According to PBEsol, SnGaF5 in Immm has a volume of the conventional unit cell of 222.3 Å³ and a number of formula units Z of 2.

According to PBEsol, β-platinum dioxide has a volume of the conventional unit cell (Z = 2) of 63.92 Å³.

According to PBE, cubic NbNiSi in F4̄3m, #216 has a volume of the conventional unit cell (12 atoms) of 182.9 Å³.

According to PBEsol, rhombohedral AsBrCoZn in R3m, #160 has a volume of the conventional unit cell (hexagonal axes, 12 atoms) of 234.6 Å³.

At the r2SCAN level, tetragonal In₁₂MgSn₃ in P4/mmm, #123 shows a volume of the conventional unit cell (Z = 1) of 417.1 Å³ and a volume per atom of 26.07 Å³.

According to r2SCAN, tetragonal Au₂GaZr in I4/mmm, #139 has a volume of the conventional unit cell of 145.4 Å³, a number of formula units Z of 2 and a volume per atom of 18.17 Å³.

According to r2SCAN, rhombohedral In₃O₆V in R3̄, #148 has a volume of the conventional unit cell (hexagonal axes, Z = 6) of 743.4 Å³.

At the r2SCAN+U level, triclinic CrIn₂O₃ in P1, #1 shows a volume of the conventional unit cell (Z = 12) of 993.6 Å³ and a volume per atom of 13.80 Å³.